Calculated properties

| compound | space group | method | result |
|---|---|---|---|
| Sr2Au6Ge3 | P-62m | r2SCAN meta-GGA | wavelength (dip in reflectance) 430 nm; reflectance (dip in reflectance) 41 % |
| AuAsSe | Pca21, #29 | HSE06 + spin-orbit coupling | undoped Seebeck coefficient with scattering by density of states (600 K) -495 μV/K; undoped Seebeck coefficient with scattering by density of states (900 K) -330 μV/K |
| PuCsCl14 | C2, #5 | r2SCAN+rVV10 | field gradient Vzz (Cs) -7.96 ×10²¹ V/m²; field gradient's asymmetry (Cs) 0.74; quadrupole coupling size (Cs) 0.660 MHz; highest NQR line (Cs) 0.133 MHz |
| PtFe3Sc2 | P63/mmc, #194 | r2SCAN meta-GGA | field gradient Vzz (Sc) -0.45 ×10²¹ V/m²; field gradient's asymmetry (Sc) 0.00; quadrupole coupling size (Sc) 2.42 MHz; highest NQR line (Sc) 0.518 MHz; field gradient Vzz (Fe) -5.06 ×10²¹ V/m²; field gradient's asymmetry (Fe) 0.29 |